DFT results

| Crystal | Space group | Case | Theory | Remark | Result |
|---|---|---|---|---|---|
| Li8N2Se | #109 | - | r2SCAN | - | B_0 53 GPa |
| molybdenite (MoS2) | #194 | P(S)-F(S) complex | r2SCAN | - | lowest energy found at a separation of 4.44 Å relative to the nearest-neighbor pair (charge state 0) -0.06 eV; lowest energy found at a separation of 4.77 Å relative to the nearest-neighbor pair (charge state 0) 0.28 eV |
| yttrium platinum germanide (Y3Pt4Ge6) | #11 | - | r2SCAN | - | number of 4p electrons per germanium atom in filled states 2.8; normalized first moment of the occupied Ge 4p projected density of states about E_F -3.87 eV |
| SnGe3S4 | #6 | conduction electrons | r2SCAN + SOC | The undoped crystal's own electrons and holes change the coefficient by 10 μV/K or more up to 10¹⁸ per cm³ at 900 K, and the second set's often at heavier doping and lower temperature too. Those values hang on the gap, and on giving electrons and holes the same relaxation time. r2SCAN usually makes a gap too narrow. HSE06 gives these bands a gap of 1.45 eV | maximum PF/τ at 300 K with a Seebeck coefficient of at least 100 μV/K in magnitude 10 ×10¹⁰ W/(m K² s) |
| SbTeBr | #156 | - | HSE06 | - | theoretical direct gap E_g^dir 1.26 eV; theoretical band-gap energy (incl. SOC) 0.96 eV; theoretical lowest direct bandgap including spin-orbit interaction 1.00 eV |
| C15H11N3O6 | #2 | - | r2SCAN+rVV10 | - | electron effective mass m_n* (density of states) 12 m_e; effective conduction band density of states (300 K) 1.1e+21 cm^-3; energy offset of the second conduction band from the first 0.04 eV; m_h 21 m_e; effective hole mass for density of states calculations 11 m_e; hole effective density of states (Nv) at 300 K 9.3e+20 cm^-3 |
| cesium tin fluoride (CsSnF5) | #123 | - | r2SCAN | - | E_f -2.89 eV atom⁻¹ |
| radium titanium oxide (Ra3TiO5) | #140 | - | r2SCAN | - | electric field gradient (EFG) V_zz at titanium nuclei -2.06 ×10²¹ V/m²; asymmetry parameter of the electric field gradient at Ti 0.00; magnitude of e²qQ/h at the Ti site 12.3 MHz; highest Ti NQR frequency 2.63 MHz |
| SrCaSi2 | Amm2 | - | r2SCAN | - | ρλ figure of merit along the worst transport axis 63.7 ×10⁻¹⁶ Ω m² |
| sapphire (Al2O3) | - | V(Al)-Ca(Al) complex | r2SCAN | Ca_Al–v_Al(-4) may not be converged; Ca_Al–v_Al can rearrange into a lower defect | transition level ε(3−/4−) measured from the VBM 2.10 eV |
| K8AlSb4 | Fd-3m | - | r2SCAN+rVV10 | - | normalized first moment of the occupied Sb 5p projected density of states about E_F -0.77 eV |
| Ta-W-Mo compound TaW2Mo | #71 | - | PBEsol | - | average DOS within approximately ±0.4 eV of the Fermi level 0.434 states/eV per atom |
| Nb-Co-Cu compound NbCo4Cu | #216 | - | r2SCAN | - | real relative permittivity (n² − k²) at 633 nm -1.8; ε″(633 nm) 27 |
| Mg-Rh compound Mg5Rh2 | #194 | - | r2SCAN | - | avg. Bader charge (Mg) 1.45 e; avg. Bader charge (Rh) -3.63 e |
| magnesium aluminum sulfide (MgAl2S4) | #164 | - | r2SCAN+rVV10 | - | D_calc 2.39 g/cm^3; E_compound − E_competing phases 36 meV/atom; cohesive energy E_c 4.46 eV atom⁻¹ |
| yttrium molybdenum nitride (YMoN3) | #40 | - | r2SCAN shifted to the HSE06 gap | - | theoretical onset energy in excess of the band gap E_g 0.38 eV; direct absorption onset at α = 10 μm⁻¹ 2.93 eV; α_dir(589 nm) 0.00 per μm; ideal solar conversion efficiency of a 0.5 micron thick PV cell without phonon-assisted absorption 12.0 % |